crystal & symmetry & method & remark & B/G & speed of longitudinal sound waves [km s⁻¹] & sound velocity vT (shear mode) [km s⁻¹] & mean sound velocity vm [km s⁻¹] & θ_Debye [K] & theoretical minimum κL [W/(m·K)] \\
\hline
SnS2 & #166 & r²SCAN+rVV10 & - & 1.56 & 3.87 & 2.27 & 2.52 & 263 & 0.58 \\
Sr3MgGa2 & #123 & r²SCAN & metallic, and in good metals electrons carry most of the heat & 1.48 & 3.77 & 2.25 & 2.49 & 235 & 0.46 \\
TiNi6Al6 & Immm & r²SCAN & metallic, and in good metals electrons carry most of the heat & 1.74 & 7.10 & 4.05 & 4.50 & 574 & 1.6 \\
CeNi9Si2 & #141 & r²SCAN & metallic, and in good metals electrons carry most of the heat & 2.46 & 5.98 & 3.07 & 3.44 & 447 & 1.3 \\
SrAgBiS3 & #11 & r²SCAN+rVV10 & - & 2.03 & 3.91 & 2.13 & 2.38 & 244 & 0.54 \\
Ba2MoN3 & P-1 & r²SCAN & - & 2.44 & 4.55 & 2.34 & 2.62 & 290 & 0.71 \\
Cr4Al3 & #139 & r²SCAN & metallic, and in good metals electrons carry most of the heat & 1.02 & 7.01 & 4.57 & 5.01 & 626 & 1.6 \\
LuNiGa4 & #63 & r²SCAN & metallic, and in good metals electrons carry most of the heat & 1.94 & 4.46 & 2.46 & 2.75 & 322 & 0.81 \\
CaP2S6 & #15 & r²SCAN & - & 2.33 & 4.19 & 2.19 & 2.45 & 253 & 0.58 \\
Sr2LaBiO6 & #148 & r²SCAN & - & 2.22 & 5.25 & 2.78 & 3.11 & 366 & 0.94 \\
RhPt2Au & #166 & r²SCAN & metallic, and in good metals electrons carry most of the heat & 3.45 & 4.01 & 1.83 & 2.07 & 246 & 0.69 \\
Ca2MnRh3 & R-3m & r²SCAN & metallic, and in good metals electrons carry most of the heat & 2.41 & 4.97 & 2.57 & 2.88 & 328 & 0.82 \\